Simulation summary

* fergusonite LuO₄Ta [C2/c], Bi substituting for Lu (Bi_Lu), on 1 of 4 sublattice sites: HSE06 substitution energy 7.02 eV
* W3Fe5 [P4/mmm], at 3 GPa: EAM (force field) (remark: without LO-TO splitting) highest zone-center phonon 272 cm-1
* C12H17ClN3O6 [Fdd2]: r2SCAN+rVV10 shifted to the HSE06 gap refractive index at 589 nm (along a) 1.91, refractive index at 589 nm (along b) 2.29, refractive index at 589 nm (along c) 1.84
* K2Na2SeTe [P4mm]: r²SCAN mean lattice thermal conductivity at 300 K 1.255 W/(m K), lattice thermal conductivity across the c axis at 300 K 1.443 W/(m K), lattice thermal conductivity along the c axis at 300 K 0.878 W/(m K), mean lattice thermal conductivity at 300 K with a single isotope of each element 1.260 W/(m K)
* Al₃In₄MgSr₂ [P-4m2]: r²SCAN resistivity times mean free path along worst axis 88.9 ×10⁻¹⁶ Ω m²
* HgI₃Ti [P-6c2]: r2SCAN+U+rVV10 mean field temperature 434 K, Curie Weiss temperature -470 K, magnon bandwidth 215 meV, fastest magnon speed 110 km/s
* BaCaGa₄O₈ [P-31m]: r²SCAN r2SCAN gap without the coupling 3.47 eV
* stannite Cu₂CdSnTe₄(101)/trigonal Si₃N₄(10-10) interface: r2SCAN+rVV10 with HSE06 band edges valence offset (film less substrate) 2.49 eV, conduction offset (film less substrate) -3.14 eV
* Cs2PbBr4 [C2/m]: r²SCAN volume 40.4 Å³/atom
* Ca₂Li₃PaS₆ [C2/m]: r²SCAN nearest neighbours (Li–S) 2.63 Å, nearest neighbours (Pa–S) 2.65 Å, nearest neighbours (Ca–S) 2.80 Å
* Ag₂MgS₄Ti [I-4], at 300 kelvin: r²SCAN cubic forces at classical thermal displacements percent of harmonic 23, four phonon percent of heat carrying phonons scattering 35, tunnelling percent of conductivity 24
* N₃Nb₂V [Cm], uniaxial [100] strain of +2.4%, laterally clamped: TPSS density of states within about 0.4 eV of the Fermi level 0.287 states/eV per atom
* F₈Na₂NiPd [Cmmm]: HSE06 calculated least direct gap 2.54 eV
* Ag₃Cl₂F₆U [C2/m]: r2SCAN+U site moments (U) 0.88 μB
* Ba2CuAgCd2S5 [Cm]: PBEsol hole mass (harmonic mean over directions) 0.722 m_e, shear modulus (Hill average) 20.88 GPa, Young's modulus (Hill average) 54.64 GPa, highest zone-centre vibration of the computed cell 300.1 cm⁻¹, energy of mixing from Ba2Cu2Cd2S5 and Ba2Ag2Cd2S5 in the C2/m structure 1.030 meV/atom, Poisson's ratio (Hill average) 0.308
* F₆GeSn [C2/c]: r²SCAN mean Bader basin volume (Sn) 20.7 Å³, mean Bader basin volume (Ge) 5.5 Å³, mean Bader basin volume (F) 14.0 Å³
* LaCo2Al9 [I41/amd]: r²SCAN colour CIELAB (L*) 81, colour CIELAB (a*) 0.00, colour CIELAB (b*) 4, colour CIELAB (C*) 4
* Ti2PtCuGa2 [P-6m2]: r²SCAN bulk modulus 153 GPa
* F₈SnSr₂ [C2/m], free holes: HSE06+SOC highest power factor over relaxation time (300 K) 17 ×10¹⁰ W/(m K² s), highest power factor over relaxation time (600 K) 18 ×10¹⁰ W/(m K² s), highest power factor over relaxation time (900 K) 19 ×10¹⁰ W/(m K² s)
* PdPtY₂ [P2₁/m]: r²SCAN field gradient Vzz (Pd) -6.95 ×10²¹ V/m², field gradient's asymmetry (Pd) 0.29, quadrupole coupling size (Pd) 111 MHz, highest NQR line (Pd) 32.7 MHz
* C₃TiZr₂ [P-3m1]: PBEsol+DMFT at 600 K with a fixed double counting magnetic ions' share of the states at the poorer edge of the gap by DMFT, taken as 0 if there is no gap or a wide band sets it 0.00 %
* HfMg₂O₆Sn [R3], neutral Sn vacancy defect (Vac_Sn), 40 atoms per supercell: MS-PBEl net spin moment of the cell 4 μB, largest spin moment on one atom 0.634 μB
* Ag₂HgS₂Se₂Sn [Fmm2], electron transport: r2SCAN+SOC (remark: The undoped crystal's own electrons and holes change the coefficient by 10 μV/K or more up to 10¹⁸ per cm³ at 300 K, up to 10¹⁹ at 600 K and up to 10¹⁹ at 900 K, and the second set's often at heavier doping and lower temperature too. Those values hang on the gap, and on giving electrons and holes the same relaxation time. r2SCAN usually makes a gap too narrow. HSE06 gives these bands a gap of 0.59 eV) Seebeck coefficient at 900 K (doping 1e+18 per cm³) -55 μV/K, Seebeck coefficient at 900 K (doping 1e+19 per cm³) -80 μV/K
* AlAuY₂ [P4/mmm]: r²SCAN absorption of a small sphere in water (400 to 700 nm) 18 μm²/μm³, absorption of a small sphere in water (700 to 1350 nm) 5.2 μm²/μm³
* Ni₂O₄Ta [P2/m]: r2SCAN+U formation energy -1.85 eV/atom
* AuGeSrZn₂ [I4mm]: PET-OMat-S (machine-learned potential) formation energy -0.47 eV/atom
* Rb2Pb2Ti2O7 [P-3m1]: r²SCAN mean Bader charge (Rb) 0.87 e, mean Bader charge (Pb) 1.24 e, mean Bader charge (Ti) 2.22 e, mean Bader charge (O) -1.24 e
* monolayer SnSe stacked on monolayer PbI₂: r2SCAN+rVV10 with HSE06 band edges (remark: this method failed a lab check: barrier for holes) hole barrier from the lower sheet into the upper -2.107 eV
* AmBa₄Mn₃O₁₂ [R-3m]: r2SCAN+U energy above hull 0.0 meV/atom, density 6.86 g/cm³, formation energy with spin-orbit coupling -2.738 eV/atom
* Ga₂In₃P₂Sb₃ [C2]: r²SCAN shortest distance from Sb to its first shell of neighbours 2.646 Å, longest distance from Sb to its first shell of neighbours 2.829 Å
* Bi₂BrISe₂ [Pm], uniaxial [001] strain of +2.4%, laterally clamped: r2SCAN+D4 energy relative to the unstrained cell 2.320 meV/atom, uniaxial stress, positive in tension 0.950 GPa
* Zr2Ag [I4/mmm], (101) surface, ending in half a plane of Ag over Zr: r²SCAN tensile surface stress averaged over directions 2.3 N/m